triclinic iron titanium trioxide (FeTiO3) in P-1, #2
functional: DFT-HSE06
remark: with a line 93% as strong at 528 cm⁻¹
ν (strongest IR line, HSE06): 277 cm^-1